Simulation summary

Within r²SCAN, Ca3Zn8Ga (R3m) is found to have a spectral extent of optical hyperbolicity of 0.00 eV and a mean imaginary part of the interband dielectric function from 800 to 2500 nm of 70.
Within r²SCAN + SOC, ThCr2B6 (Immm) (remark: The undoped crystal's own electrons and holes change the coefficient by 10 μV/K or more up to 10²¹ per cm³ at 300 K, up to 10²¹ at 600 K and up to 10²¹ at 900 K, and the second set's often at heavier doping and lower temperature too. Those values hang on the overlap, and on giving electrons and holes the same relaxation time. r2SCAN can close a real gap) is found to have a 300 K thermoelectric power (TEP) without doping of 13 μV/K, a 600 K thermoelectric power (TEP) without doping of 15 μV/K and a 900 K thermoelectric power (TEP) without doping of 15 μV/K.
Zr3GeC2 (P63/mmc) was studied in r²SCAN, where its wavelength of the reflectance dip equals 440 nm and its reflectance at the dip minimum equals 44 %.
RbNbB2O6 (Pmn21) was studied in r²SCAN, where its pressure coefficient of the highest-frequency mode equals 3.6 cm-1/GPa, its Grüneisen constant of the highest-frequency vibration equals 0.11 and its modulus of volume elasticity equals 47 GPa.